Simulation summary

LDA run on titanium disilicide (Immm) finished: unit-cell volume (Z = 2) = 81.30 Å³, volume per atom = 13.55 Å³
PET-MAD-S 1.6 (machine-learned potential) run on BeZnSe2 (P-4m2) finished: unit-cell volume (4 atoms) = 79.33 Å³
HSE06+D3 run on C6H16B2Cl4N2 (P-1) finished: unit-cell volume = 298.4 Å³, number of formula units Z = 1
r2SCAN run on Hf4GaC3 (P63/mmc) finished: unit-cell volume = 229.9 Å³, number of atoms in the cell = 16
MACE-MPA-0 (machine-learned potential) run on Pb3HfNb2O9 (Cmmm) finished: unit-cell volume (30 atoms) = 422.7 Å³
mBEEF run on calcium fluoride (Fm-3m) finished: unit-cell volume (Z = 4) = 168.1 Å³
PET-OMat-S+D3(BJ) (machine-learned potential) run on Ti2NbVO8 (Cm) finished: unit-cell volume (Z = 2) = 305.8 Å³
BLYP run on Mg2SSe (P3m1) finished: unit-cell volume = 104.6 Å³, number of formula units Z = 1
r2SCAN run on Ta7N9 (P321) finished: unit-cell volume (16 atoms) = 183.5 Å³
PBE run on cubic perovskite PbSnO3 (Pm-3m) finished: unit-cell volume (5 atoms) = 70.25 Å³
PBE run on YAgMg (P63/mmc) finished: unit-cell volume (6 atoms) = 139.9 Å³
r2SCAN+D3(BJ)-ATM run on ZrTiS4Br4 (C2) finished: unit-cell volume (20 atoms) = 511.0 Å³